| Compound | Symmetry | Functional | Result |
|---|---|---|---|
| trigonal Gd2S2Te | P-3m1 | r2SCAN meta-GGA | unit cell volume 136.2 Å³; number of formula units Z 1 |
| Sc4NiGa | C2/c | r2SCAN meta-GGA | unit cell volume (24 atoms) 493.9 Å³ |
| Ba3Pd2Ga2 | Immm | PET-MAD-S 1.6 (machine-learned potential) | unit cell volume 418.4 Å³; number of formula units Z 2; volume per atom 29.89 Å³ |
| wurtzite indium nitride | - | CHGNet 0.3.0 (machine-learned potential) | cell volume V 64.37 Å³; number of formula units Z 2 |